Calculated properties

(010) CoRhAs2 surface (P21/m, monoclinic), 3.5 Å thick film / DFT (r2SCAN) / calculated band gap 0.00 eV